formula & space group & functional & result \\
\hline
NiAs-type chromium monoantimonide & - & DFT (PBEsol) & cell volume V 77.26 Å³; number of atoms in the cell 4 \\
CuH2OCl & Cmcm & MACE-MPA-0+D3(BJ) (machine-learned potential) & cell volume V (Z = 8) 465.3 Å³; volume per atom 11.63 Å³ \\